First-principles data

Ba₂Y₂O₅ (C2/m) / DFT (PBEsol) / softest optical mode frequency at q = 0 (negative if unstable) 86.58 cm^-1 / relative permittivity εr (electronic contribution, averaged over directions) 4.290 / static refractive index n(0) averaged over directions 2.071
Y₂AgSi₃ (Fmmm) / r2SCAN meta-GGA / interband imaginary permittivity ε″ at 3 eV 15 / interband imaginary permittivity ε″ at 5 eV 8.4
TiCoSi (P4/nmm), external pressure of 15 GPa / DFT-LDA / softest optical mode frequency at q = 0 (negative if unstable) 184.1 cm^-1
ordered LaIn₀.₈Al₀.₂ (P4/mmm) / r2SCAN meta-GGA / interband imaginary permittivity ε″ at 3 eV 9.5 / interband imaginary permittivity ε″ at 5 eV 5.3
maricite-type AgMnVO₄ / r²SCAN+U / maximum local magnetic moment 4.15 μB / μ_0M_s 0.00 T / energy by which FM order is favored over the best competing order -5 meV per magnetic atom
HfGeTe4 (Cmc21) / r²SCAN+rVV10 / abs(CQ) for Ge 57.4 MHz / highest NQR transition frequency for Ge 9.51 MHz
In₂B₂PAs₃ (Cm), -1.5% (010) biaxial strain / GAM / strain energy Es 5.061 meV per atom / mean in-plane normal stress in the tension-positive convention -2.594 GPa
K3LuB24 (Amm2) / r2SCAN meta-GGA / L* (CIELAB colour) 52 / colour parameter a* -3 / b* value -8 / CIELAB chroma C* 8
WFeP₂ (P6₃/mmc) / r2SCAN meta-GGA (remark: metallic, and in good metals electrons carry most of the heat) / vl 6.36 km s⁻¹ / shear-wave speed cs 3.84 km s⁻¹ / mean sound speed 4.24 km s⁻¹ / Debye temperature TD 531 K / amorphous limit of the lattice thermal conductivity 1.4 W/m-K
Mg₃Mo₂Al₁₈(110) surface (Fd3̄m), outermost layer Mg₂MoAl₃ (out of Mg₂MoAl₄), subsurface 3 Al / r2SCAN meta-GGA / vacuum work function 4.0 eV
SrHg₂CdF₈ (I4̄m2) / HSE06 hybrid DFT / calculated minimum direct band gap 4.02 eV / calculated band gap including spin-orbit coupling 3.87 eV / calculated min. direct gap (incl. SOC) 3.87 eV
LaRhPb3 (I4mm) / PET-OMAD-S (machine-learned potential) (remark: without LO-TO splitting) / top zone-centre optical mode 200 cm^-1